According to r²SCAN, LaSe2F [Imma] has an E above hull of 91 meV/atom, a crystal binding energy relative to isolated atoms of 4.89 eV atom⁻¹, a N(EF) of 0.10 per eV per atom, a bare Sommerfeld coefficient of 0.92 mJ/(mol K²) and a ρ of 5.71 g/cm^3.

According to r²SCAN, ZrP2 [I4/mcm] has an E above hull of 0.0 meV/atom, a crystal binding energy relative to isolated atoms of 5.25 eV atom⁻¹, a N(EF) of 0.14 per eV per atom, a bare Sommerfeld coefficient of 1.02 mJ/(mol K²) and a ρ of 4.84 g/cm^3. In experiments on ZrP2 (Pnma), the density is 5.098 g/cm³ (X-ray).

According to PBEsol+DMFT, MnMoAs [P42/mmc] has an electronic specific heat coefficient Cel/T of 5.286 mJ/(mol K²).

At the r²SCAN level, AuAgPt2 [R-3m] shows an E above hull of 20 meV/atom, a crystal binding energy relative to isolated atoms of 4.44 eV atom⁻¹, a N(EF) of 0.42 per eV per atom, a bare Sommerfeld coefficient of 3.92 mJ/(mol K²), a ρ of 17.84 g/cm^3 and a formation energy with SOC of -0.022 eV atom⁻¹.

According to ab initio molecular dynamics (r²SCAN, at a learned potential's melting point), PdDySb [P63mc] has a latent heat of fusion (AIMD) of 93.9 kJ/mol, a relative volume change upon fusion of 7.8 %, an AIMD crystal volume at the calculated melting temperature of 24.56 A^3/atom, a DFT-MD liquid density ρL at the computed Tm of 8.17 g/cm^3, an average atomic diffusion coefficient in the melt at the calculated melting point (AIMD) of 2.8 10⁻⁵ cm²/s and an electronic DOS at EF of the melt from ab initio molecular dynamics at the calculated melting temperature of 0.45 per eV and atom.

According to r²SCAN+rVV10, antiperovskite Nd3PbN [Pm-3m] (remark: 4f levels left out) has an E above hull of 0.0 meV/atom, a N(EF) of 0.58 per eV per atom, a bare Sommerfeld coefficient of 6.85 mJ/(mol K²), a ρ of 8.69 g/cm^3 and a formation energy with SOC of -1.083 eV atom⁻¹.

According to r²SCAN, AgCu(SeO4)2 [P-1] has a heat capacity Cv at 50 K of 50 J/(mol K), a heat capacity Cv at 100 K of 109 J/(mol K), a heat capacity Cv at 200 K of 184 J/(mol K), a heat capacity Cv at 298 K of 224 J/(mol K), a heat capacity Cv at 600 K of 274 J/(mol K) and a heat capacity Cv at 1000 K of 289 J/(mol K).

According to harmonic phonons (r²SCAN+U, with PBEsol+U's Born charges), NiSeO4 [Cmcm] has an upper limit over lower limit of the lowest-frequency gap in the r2SCAN+U phonon spectrum (set to 1 without a gap) of 1.37, a zero-point vibrational energy (ZPVE) calculated with r2SCAN+U of 75.5 meV/atom, a vibrational entropy at 298 K (r2SCAN+U) of 108.0 J/(mol K) and a phonon heat capacity at 298 K in the harmonic approximation (r2SCAN+U) of 108.0 J/(mol K).

According to r²SCAN, FeCaGe2 [P21/m] has an E above hull of 100 meV/atom, a crystal binding energy relative to isolated atoms of 3.96 eV atom⁻¹, a N(EF) of 0.31 per eV per atom, a bare Sommerfeld coefficient of 2.92 mJ/(mol K²) and a ρ of 5.25 g/cm^3.

According to PBEsol+DMFT, V3PtS3Se5 [P3m1] has an electronic specific heat coefficient Cel/T of 56.57 mJ/(mol K²).

At the r²SCAN level, CoFeBP glass (atomic ratio Co:Fe:B:P = 41:15:24:20) (remark: a learned potential made the glass) shows a phonon entropy at room temperature of 2.60 k_B per atom and a zero-point energy of 57.4 meV/atom.

At the r²SCAN level, Ag2LaSr [P4/mmm] shows an E above hull of 21 meV/atom, a crystal binding energy relative to isolated atoms of 3.12 eV atom⁻¹, a N(EF) of 0.77 per eV per atom, a bare Sommerfeld coefficient of 7.28 mJ/(mol K²) and a ρ of 6.36 g/cm^3.

According to r²SCAN, AlLiCl4 [P21/c] has a heat capacity Cv at 50 K of 49.2 J/(mol K), a heat capacity Cv at 100 K of 87.0 J/(mol K), a heat capacity Cv at 200 K of 120.6 J/(mol K), a heat capacity Cv at 298 K of 133.8 J/(mol K), a heat capacity Cv at 600 K of 145.2 J/(mol K) and a heat capacity Cv at 1000 K of 148.2 J/(mol K).

At the r²SCAN level, InPd3Mg2 [P-3m1] shows an E above hull of 0.0 meV/atom, a crystal binding energy relative to isolated atoms of 3.73 eV atom⁻¹, a N(EF) of 0.36 per eV per atom, a bare Sommerfeld coefficient of 5.10 mJ/(mol K²) and a ρ of 8.19 g/cm^3.

According to PBEsol+DMFT, ZrTi [P-6m2] (3 + 3 superlattice) has an electronic specific heat coefficient Cel/T of 4.428 mJ/(mol K²).

According to r²SCAN, AlFeCuS4 [P4122] has an E above hull of 59 meV/atom, a crystal binding energy relative to isolated atoms of 4.14 eV atom⁻¹, a N(EF) of 0.09 per eV per atom, a bare Sommerfeld coefficient of 1.40 mJ/(mol K²) and a ρ of 3.93 g/cm^3.

At the PBEsol+DMFT level, Al4FeTi3 [P4/mmm] shows an electronic specific heat coefficient Cel/T of 20.016 mJ/(mol K²).

At the PBEsol+DMFT level, the (110) surface of VSnO4 [I41md] (4.6 Å film) shows an electronic specific heat coefficient Cel/T of 6.240 mJ/(mol K²).

According to PBEsol+DMFT, a (010)-oriented surface of NiCoAs [Pnma] (t_film = 3.5 Å) has an electronic specific heat coefficient Cel/T of 41.73 mJ/(mol K²).

At the r²SCAN+rVV10 level, C4H10Hg2O6P2 [P21/c] shows a 50 K vibrational entropy of 55 J/(mol K), a 100 K vibrational entropy of 127 J/(mol K), a 200 K vibrational entropy of 247 J/(mol K), a 298 K vibrational entropy of 341 J/(mol K), a 600 K vibrational entropy of 576 J/(mol K) and a 1000 K vibrational entropy of 802 J/(mol K).

At the r²SCAN+rVV10 level, Bi2In3La [C2/c] shows an E above hull of 78 meV/atom, a crystal binding energy relative to isolated atoms of 3.25 eV atom⁻¹, a N(EF) of 0.49 per eV per atom, a bare Sommerfeld coefficient of 6.96 mJ/(mol K²), a ρ of 8.61 g/cm^3 and a formation energy with SOC of -0.363 eV atom⁻¹.

According to r²SCAN, BiCsF6 [R-3] has a 50 K vibrational entropy of 56.0 J/(mol K), a 100 K vibrational entropy of 119.2 J/(mol K), a 200 K vibrational entropy of 212.0 J/(mol K), a 298 K vibrational entropy of 277.6 J/(mol K), a 600 K vibrational entropy of 406.4 J/(mol K) and a 1000 K vibrational entropy of 505.6 J/(mol K).

At the r²SCAN level, Au2MnCr [I-4m2] shows an E above hull of 9 meV/atom, a crystal binding energy relative to isolated atoms of 3.63 eV atom⁻¹, a N(EF) of 0.37 per eV per atom, a bare Sommerfeld coefficient of 3.44 mJ/(mol K²), a ρ of 12.88 g/cm^3 and a formation energy with SOC of -0.259 eV atom⁻¹.

At the r²SCAN level, RuTiWV [F-43m] shows a lowest zone-centre optic mode frequency (negative when imaginary) of 194.2 cm⁻¹, a linear CTE α_avg (300 K) of 6.698 ppm/°C, a Grüneisen parameter at room temperature of 1.814, a heat capacity Cp at room temperature of 94.16 J/(mol K) and a third-law entropy at 298.15 K of 113.36 J/(mol K).